Computed values

formula & symmetry & functional & result \\
\hline
Cs3Ag3P2 & R-3m & PET-OMAD-S (machine-learned potential) & conventional cell volume (hexagonal axes) 723.5 Å³; number of atoms in the cell 24 \\
yttrium iridium antimonide YIrSb & No. 62 & r²SCAN & unit-cell volume 254.6 Å³; number of atoms in the cell 12 \\
SnGe$_{3}$S$_{4}$ & No. 65 & GGA-PBEsol & unit cell volume 334.4 Å³; number of atoms in the cell 16 \\
Mo-Fe-Pt compound MoFe$_{2}$Pt$_{3}$ & No. 123 & GGA-PBEsol & unit cell volume 83.48 Å³; number of formula units Z 1; volume per atom 13.91 Å³ \\
hafnium tin sulfide HfSnS$_{4}$ & No. 10 & HSE06+D3 & unit-cell volume 130.1 Å³; number of formula units Z 1; volume per atom 21.68 Å³ \\
manganese gold silicide Mn$_{2}$Au$_{3}$Si & No. 11 & r²SCAN & volume of the conventional unit cell 1240 Å³; number of formula units Z 12; volume per atom 17.22 Å³ \\
Be3O(CN2)2 & P-3m1 & r²SCAN & unit cell volume 75.40 Å³; number of formula units Z 1; volume per atom 7.540 Å³ \\
SO3 & R-3c & GGA-PBE & volume of the unit cell (hexagonal axes, 24 atoms) 194.4 Å³ \\
ZrS2 & R-3m & r2SCAN+D3(BJ)+SOC & unit cell volume (hexagonal axes) 209.5 Å³; number of formula units Z 3 \\
tetragonal TlS & No. 140 & r²SCAN & conventional cell volume (16 atoms) 427.7 Å³ \\
copper phosphide CuP$_{2}$ & No. 14 & MS2 & cell volume V 189.2 Å³; number of formula units Z 4 \\
alpha-Li$_{3}$N & - & DFT-LDA & cell volume V (4 atoms) 43.11 Å³ \\
sodium strontium uranium oxide Na$_{2}$Sr$_{2}$U$_{3}$O$_{12}$ & No. 166 & r²SCAN & volume of the conventional unit cell (hexagonal axes) 771.2 Å³; number of formula units Z 3 \\
LiCdF3 & P6322 & r²SCAN & unit cell volume 119.6 Å³; number of formula units Z 2; volume per atom 11.96 Å³ \\
bismuth ruthenium oxide BiRuO$_{3}$ & No. 160 & MACE-MPA-0 (machine-learned potential) & conventional cell volume (hexagonal axes) 202.1 Å³; number of formula units Z 3 \\
Y-Nb compound YNb & No. 8 & PET-OMat-S (machine-learned potential) & unit-cell volume 295.7 Å³; number of formula units Z 6 \\